Simulation summary

| Formula | Symmetry | Functional | Remark | Energy relative to the P4/nmm structure [meV/atom] |
|---|---|---|---|---|
| VCoGe | F-43m | AM05 | doubtful: it includes the strain energy of another functional's geometry | -358.9 |